DFT results

Task: estimate the r2SCAN+rVV10 result for Ge3BrCl5 (C2/m).
Answer: mean atoms-in-molecules (AIM) basin volume for Ge 17.3 Å3, mean atoms-in-molecules (AIM) basin volume for Br 36.1 Å3 and mean atoms-in-molecules (AIM) basin volume for Cl 31.3 Å3